* OsAg2Cl4F2 (C2/m, monoclinic): r2SCAN+rVV10 electron effective mass m* (in-plane) 9.5 mₑ, DOS effective mass md* of the conduction band 6.6 mₑ, Nc at 300 K 4.2e+20 cm⁻³, spacing of the two lowest conduction bands in the spin channel of the CBM 0.00 eV, hole effective mass mp* 2.6 mₑ, in-plane effective mass of holes 1.8 mₑ